* K3Au5In in Imma: r2SCAN+rVV10 cell volume 912.6 Å³, number of atoms in the cell 36